First-principles data

mBJ gives LiCo₂GaO₄ (space group I4̄2m, no. 121) (remark: not the ground state) a highest spin moment of any atom of 2.749 μB.